Simulation summary

* Sc₂InTe₄ (space group Cmcm): r²SCAN+rVV10 Te 5s-band center vs. EF (occupied states) -11.07 eV, Te 5p electron count per atom (filled states) 4.6, Te 5p-band center vs. EF (occupied states) -2.61 eV
* RbPu₃I₈ (space group R3̄m): r²SCAN+rVV10 I 5p-band center vs. EF (occupied states) -3.90 eV